DFT results

- Pb₂NbO₈Se₂Cl (P2₁, #4): r²SCAN (remark: signs depend on the cell's orientation) Pockels tensor component r41 -0.16 pm/V, Pockels tensor component r52 -0.05 pm/V